{"compound": "Ni10LaCa", "space_group": "P6/mmm", "system": "double counting: fixed, kelvin: 600", "method": "PBEsol+DMFT at 600 K with a fixed double counting", "magnetic-ion share of the DMFT DOS at the gap edge where that share is smaller (0 if gapless or if a wide band sets the gap) [%]": 0.0}
{"compound": "FeZr3", "space_group": "C2/m", "system": "double counting: fixed, kelvin: 600", "method": "PBEsol+DMFT at 600 K with a fixed double counting", "magnetic-ion share of the DMFT DOS at the gap edge where that share is smaller (0 if gapless or if a wide band sets the gap) [%]": 0.0}